HSE06 gives MnRh3Ga2 intermetallic (#10) a volume of the conventional unit cell of 82.36 Å³ and a number of formula units Z of 1.

r2SCAN predicts that the lead titanium technetium oxide Pb2TiTcO6 (#12) has a volume of the conventional unit cell of 248.4 Å³ and a number of formula units Z of 2.